DFT results

Compound & Symmetry & Functional & Result \\
\hline
hexagonal Ru$_{6}$PdP$_{4}$ & P$\bar{6}$m2 & r²SCAN & nearest neighbours (Ru–P) 2.29 Å; nearest neighbours (Pd–P) 2.83 Å \\
cubic Dy$_{4}$Rh$_{7}$Ge$_{6}$ & Im$\bar{3}$m & r²SCAN & nearest neighbours (Rh–Ge) 2.56 Å; nearest neighbours (Dy–Rh) 2.95 Å \\
LiMg2Tl & Fm-3m & r²SCAN & nearest neighbours (Li–Mg) 2.99 Å; nearest neighbours (Mg–Tl) 2.99 Å \\
CsSi3O6(OH) & P212121 & r²SCAN & nearest neighbours (H–O) 1.06 Å; nearest neighbours (Si–O) 1.57 Å; nearest neighbours (Cs–O) 3.02 Å \\